* Mn2MoGa (P4/mmm): DFT (r2SCAN) local magnetic moment on Mn 3.41 Bohr magnetons, local magnetic moment on Mo -0.95 Bohr magnetons, local magnetic moment on Ga -0.12 Bohr magnetons
* Rb2TlRuCl6 (I4/m): r²SCAN+rVV10 Vzz at the Ru nucleus -20.7 ×10²¹ V/m², (Vxx − Vyy)/Vzz at the Ru site 0.00, modulus of the ruthenium nuclear quadrupole coupling e²Qq/h 230 MHz, highest zero-field quadrupole resonance frequency of the Ru nuclei 69.1 MHz
* Nb4VCrC2N4 (Cm), -1.5% biaxial strain in the (100) plane: DFT (r2SCAN) lowest optical-branch frequency at the BZ center (negative for an imaginary mode) 181.3 cm⁻¹
* rhombohedral Ta6C3N (R3): DFT (r2SCAN) Ta 5d orbital occupancy per atom 3.6, tantalum 5d band centre (filled states only, Fermi level at zero) -3.29 eV, C 2p orbital occupancy per atom 3.3, carbon 2p band centre (filled states only, Fermi level at zero) -4.81 eV, N 2p orbital occupancy per atom 4.1, nitrogen 2p band centre (filled states only, Fermi level at zero) -6.37 eV
* AgScTiS4 (Imma), at 300 K: DFT (r2SCAN) volumetric heat capacity at constant volume 1.82 MJ/(m³ K), third-order force as a percentage of the second-order force for classical thermal displacements 20
* triclinic SbPO2F6 (P-1): diffusion Monte Carlo on cohesion (with LDA's fixed nodes, against r²SCAN+rVV10) DMC correction to the cohesive energy -0.06 eV/atom
* triclinic MgCd3Zn2Se6 (P1): hybrid DFT (HSE06) (remark: doubtful: it includes the strain energy of another functional's geometry) Mg2ZnSe3–Cd2ZnSe3 mixing energy (Cc endmembers as reference) 0.481 meV atom⁻¹
* orthorhombic Nb2PtAl3 (Cmmm), +2% biaxial strain in the (001) plane, other dimensions held: DFT-PBEsol lowest optical-branch frequency at the BZ center (negative for an imaginary mode) 54.26 cm⁻¹